Q: What does HSE06 give for cubic OsSrCs2O6 (space group Fm-3m)?
A: The formation energy per atom is -1.56 eV per atom.

Q: What does r2SCAN+rVV10 give for Cu3NbTe2Se2 (space group Cmm2)?
A: The electric field gradient V_zz at Se is -8.73 ×10²¹ V/m² and the electric field gradient asymmetry η at the selenium nucleus is 0.01.

Task: estimate the PBEsol result for cubic RuCs2F6 (space group Fm-3m).
Answer: calculated bandgap energy 0.00 eV

Task: estimate the r2SCAN result for tetragonal Cu4TlSe3 (space group P4/mmm).
Answer: (ρλ)_max (worst transport axis) 121 ×10⁻¹⁶ Ω m²

Q: What does r2SCAN+rVV10 with HSE06 band edges give for a vacant carbon site in triclinic C7H7NO6Sr (space group P-1) (site 2i at 0.18 0.68 0.91)?
A: The zero-phonon line energy E_ZPL for capture of an electron by the defect with charge +1 is 3.21 eV, the relaxation energy E_rel (electron capture, initial charge +1) is 0.92 eV, the average phonon energy for electron capture in charge state +1 is 116 meV, the classical barrier for electron capture by multiphonon emission at a center of charge +1 is 1.42 eV, the PL band maximum ħω_max for radiative capture of a CBM electron in charge state +1 is 2.29 eV and the emission linewidth at 300 K for electron capture by the +1 charge state is 0.78 eV.

Q: What does r2SCAN give for orthorhombic Sn2ScY (space group Amm2)?
A: The lowest zone-center optical phonon frequency (negative if imaginary) is 72.30 cm⁻¹.

Q: What does r2SCAN + spin-orbit coupling give for electrons in MgSO4·5H2O (space group P-1)?
A: The thermoelectric power at 600 K and a carrier density of 1e+18 cm⁻³ is -498 μV K⁻¹, the thermoelectric power at 600 K and a carrier density of 1e+19 cm⁻³ is -303 μV K⁻¹ and the thermoelectric power at 600 K and a carrier density of 1e+20 cm⁻³ is -128 μV K⁻¹.

Task: estimate the r2SCAN result for monoclinic Pu3Ba2O8 (space group C2/m).
Answer: hole effective mass along b 1.2 mₑ and valence-band hole effective mass at an angle of 3° to c 13 mₑ

Q: What does r2SCAN+SOC give for a phosphorus atom occupying a carbon lattice site (site 1 of 4) in tetragonal ordered Hf0.875Ti0.125C (space group P4/mmm) (1 in 16)?
A: The electronic DOS in a window of about ±0.4 eV centered on the Fermi energy is 0.141 states/eV per atom.

Q: What does HSE06 give for monoclinic C6H2PO2F5 (space group P2_1)?
A: The calculated bandgap energy is 5.04 eV.

Q: What does HSE06 give for orthorhombic SeO2 (space group Ama2)?
A: The calculated direct gap E_g,dir is 5.473 eV.

Q: What does r2SCAN+U give for triclinic Fe10O11 (space group P-1)?
A: The phonon cut-off frequency ν_max is 574 cm⁻¹, the highest zone-centre LO frequency is 572 cm⁻¹, the average phonon wavenumber is 300 cm⁻¹, the Debye temperature from the first moment of the phonon density of states is 576 K, the largest phonon DOS gap is 0 cm⁻¹ and the vibrational zero-point energy is 55.8 meV/atom.

Task: estimate the r2SCAN with HSE06 band edges result for a nitrogen atom occupying an oxygen lattice site in TiO2-II (remark: further charges may be stable).
Answer: emission linewidth at 300 K for electron capture by the 0 charge state 0.60 eV

Task: estimate the r2SCAN result for monoclinic PtPd3O2Cl4 (space group C2/m).
Answer: directionally averaged hole effective mass (harmonic mean) 1.696 mₑ and ΔH_mix relative to Pd2OCl2 (I41/amd) and Pt2OCl2 (I41/amd) -2.411 meV/atom

Q: What does r2SCAN+rVV10 give for monoclinic IrSrBa3 (space group Cc)?
A: The net μ_spin (SOC) is 0.26 μB per formula unit.

Task: estimate the r2SCAN result for tetragonal Pt6MnMo (space group P4/mmm).
Answer: maximum local magnetic moment 4.22 μ_B, saturation magnetic polarisation J_s 0.55 T, unsigned degree of spin polarisation at E_F 24 % and energy advantage of parallel spin alignment over the best alternative arrangement 11 meV per magnetic atom

Task: estimate the optB86b-vdW result for trigonal GeSb4S4 (space group P-3m1).
Answer: volume per atom 24.9 A^3/atom

Q: What does HSE06 give for trigonal Zn2MgN2 (space group P-3m1)?
A: The calculated lowest direct bandgap is 1.45 eV.

Task: estimate the HSE06 + spin-orbit coupling result for electrons in hexagonal CuY3SiS7 (space group P6_3).
Answer: thermoelectric power at 300 K and a carrier density of 1e+18 cm⁻³ -519 μV K⁻¹, thermoelectric power at 300 K and a carrier density of 1e+19 cm⁻³ -322 μV K⁻¹ and thermoelectric power at 300 K and a carrier density of 1e+20 cm⁻³ -143 μV K⁻¹

Task: estimate the mBEEF result for a sheet of TiSnPt2Se8 (space group Cm) (3 layers) (remark: doubtful: the reference from which the result counts may be unsound).
Answer: valence band maximum below the vacuum level 5.75 eV

Task: estimate the r2SCAN result for the (001) surface of Sr2Pd9Sb3 (space group C2/c).
Answer: surface formation energy 0.99 J/m^2

Q: What does r2SCAN give for orthorhombic CuGeO3 (space group Pbam)?
A: The separation of the two highest valence bands in the VBM spin channel is 0.00 eV.

Q: What does r2SCAN give for the (101) surface of Co4Ni (space group I4/m) (ending in half a plane of Ni over Co)?
A: The change in distance of the outermost Ni atoms from the slab midplane on relaxation is -0.14 angstrom.

Task: estimate the PBEsol result for orthorhombic GePb5C2 (space group Pmm2) (remark: without LO-TO splitting).
Answer: highest phonon wavenumber at q = 0 (without LO–TO splitting) 540 cm⁻¹

Q: What does r2SCAN give for hexagonal Ni3Sc (space group P6_3/mmc)?
A: The spectral width of the hyperbolic regime is 0.00 eV and the mean imaginary part of the interband dielectric function from 800 to 2500 nm is 38.

Q: What does r2SCAN give for monoclinic TaInCa2O6 (space group C2/m)?
A: The C44 is 85.4 GPa, the C55 is 82.7 GPa, the C66 is 62.5 GPa, the C15 is -4.0 GPa, the C25 is -12.6 GPa and the C35 is -23.3 GPa.

Task: estimate the r2SCAN shifted to the HSE06 gap + spin-orbit coupling result for apatite-type Pb5P3O12I.
Answer: index of refraction at 589 nm for light polarized perpendicular to the c-axis 2.23 and refractive index along the c axis at 589 nm 2.26

Q: What does r2SCAN give for Co-Ta-Si-P metallic glass (12 at.% Ta, 9 at.% Si and 6 at.% P, balance Co) (remark: a learned potential made the glass; some cells are partly ordered)?
A: The harmonic lattice specific heat C_V at 100 K is 0.192 kJ/(kg K), the harmonic lattice specific heat C_V at 150 K is 0.259 kJ/(kg K), the harmonic lattice specific heat C_V at 200 K is 0.295 kJ/(kg K), the harmonic lattice specific heat C_V at 250 K is 0.315 kJ/(kg K), the harmonic lattice specific heat C_V at 300 K is 0.328 kJ/(kg K) and the harmonic lattice specific heat C_V at 400 K is 0.341 kJ/(kg K).

Q: What does r2SCAN give for triclinic Al2MnSe3S (space group P1)?
A: The number of electrons in occupied 3d states per Mn atom is 5.3, the normalized first moment of the occupied Mn 3d projected density of states about the VBM is -2.45 eV, the number of electrons in occupied 3p states per Al atom is 1.6, the number of electrons in occupied 4p states per Se atom is 4.7, the normalized first moment of the occupied Se 4p projected density of states about the VBM is -2.19 eV and the number of electrons in occupied 3p states per S atom is 4.8.

Q: What does r2SCAN give for CaZnSn (space group P63mc)?
A: The mean Bader atomic volume of calcium is 14.4 Å3, the mean Bader atomic volume of zinc is 21.2 Å3 and the mean Bader atomic volume of tin is 35.1 Å3.

Q: What does r2SCAN + spin-orbit coupling give for monoclinic Zn3GeF8 (space group Cm)?
A: The r2SCAN gap with SOC is 4.53 eV.

Task: estimate the r2SCAN result for orthorhombic GaLi3F6 (space group Pna2_1).
Answer: distance between the nearest lithium and fluorine atoms 1.86 angstrom and distance between the nearest gallium and fluorine atoms 1.87 angstrom